First-principles data

tetragonal Fe2Pd9Cu [P4/mmm]; DFT-r2SCAN; unit cell volume (12 atoms): 172.2 Å³; volume per atom: 14.35 Å³
monoclinic ZnHg3SSeTe2 [Cm]; PET-OMAD-S (machine-learned potential); unit cell volume: 462.4 Å³; number of formula units Z: 2; volume per atom: 28.90 Å³
Ba(IO3)2·H2O [C2/c]; HSEsol; unit-cell volume: 693.6 Å³; number of atoms in the cell: 48
tetragonal Ba8Mn4Ta2Sb2O23 [I-4m2]; DFT-r2SCAN; unit cell volume: 1088 Å³; number of formula units Z: 2; volume per atom: 13.95 Å³
rhombohedral ordered Mg0.2Cd0.8Se0.4Te0.6 [R3m]; PET-OMat-S (machine-learned potential); unit cell volume (hexagonal axes, 30 atoms): 999.7 Å³; volume per atom: 33.32 Å³
tetragonal SnPbF4 [P4/mmm]; DFT-PBEsol; unit-cell volume (6 atoms): 99.80 Å³; volume per atom: 16.63 Å³
CoFe2 [Fmmm]; MEAM (force field); cell volume V: 138.1 Å³; number of atoms in the cell: 12
orthorhombic CuPSe [Pmn2_1]; DFT (LDA); volume of the unit cell: 99.66 Å³; number of atoms in the cell: 6
triclinic CaGe2O5 [P-1]; SevenNet-0 (machine-learned potential); cell volume V (16 atoms): 189.1 Å³
orthorhombic LuMnSi [Pnma]; DFT-r2SCAN; volume of the unit cell: 214.2 Å³; number of atoms in the cell: 12
tetragonal LaPdBi [P4/nmm]; r²SCAN+rVV10; conventional cell volume: 160.8 Å³; number of atoms in the cell: 6; volume per atom: 26.80 Å³
RbBaVS4 [P21/m]; r²SCAN+rVV10; unit-cell volume (Z = 2): 394.2 Å³
orthorhombic Cu2SnGeO6 [Pmm2]; r²SCAN+D3(BJ) (remark: not the ground state; doubtful: two programs disagree under rVV10); volume of the conventional unit cell: 118.8 Å³; number of formula units Z: 1; volume per atom: 11.88 Å³
orthorhombic Pb3ZrTi2O9 [Pmm2]; DFT-PBEsol; unit cell volume: 199.8 Å³; number of formula units Z: 1
tetragonal FrGaO2 [I-42d]; PET-MAD-S 1.6+D3(BJ) (machine-learned potential); unit cell volume: 297.7 Å³; number of atoms in the cell: 16
TiAl3-type TaGa3; DFT-PBE; volume of the unit cell (Z = 2): 128.4 Å³